First-principles data

compound  space group  theory  result
Mg3Ga2P4  C2/c  r2SCAN+rVV10  cell volume 717.1 Å³; number of formula units Z 4
Ag2CdSnTeS2Se  Cm  PET-OMat-S+D3(BJ) (machine-learned potential)  cell volume 431.9 Å³; number of formula units Z 2
Mg2Pd5Si  Pbam  DFT-r2SCAN  cell volume 233.8 Å³; number of atoms in the cell 16
Cu2SiS2Te  Imm2  DFT-r2SCAN  cell volume 241.3 Å³; number of atoms in the cell 12
Mg2SnSb2  P-3m1  r2SCAN+rVV10  cell volume 140.4 Å³; number of atoms in the cell 5
CdHgAsI  R3m  DFT (LDA)  cell volume (hexagonal axes, 12 atoms) 381.7 Å³; volume per atom 31.81 Å³
calcite-type vanadium(III) borate  R-3c  r2SCAN+U  cell volume (hexagonal axes) 270.0 Å³; number of formula units Z 6; volume per atom 9.000 Å³
SnS2 (tin(IV) sulfide)  P4_2/nmc  r2SCAN+rVV10  cell volume 154.9 Å³; number of formula units Z 2
AgFe3Se5  C222_1  DFT-r2SCAN  cell volume 874.1 Å³; number of atoms in the cell 36
Al2GaAs3  I-4m2  GFN1-xTB (tight binding)  cell volume 269.3 Å³; number of atoms in the cell 12
Pd3RhTe2  Ibam  DFT-r2SCAN  cell volume (24 atoms) 440.4 Å³
AuCu3-type YPd3  -  TM  cell volume 67.83 Å³; number of atoms in the cell 4; volume per atom 16.96 Å³